First-principles data

- NH4Te2 in I-42m: r2SCAN+rVV10 V/N 16.6 Å3/atom
- MgLa2CoO6 in R-3, substitutional iridium on the cobalt site (Ir_Co), 1 in every 4 substituted: r2SCAN ΔE_sub 0.83 eV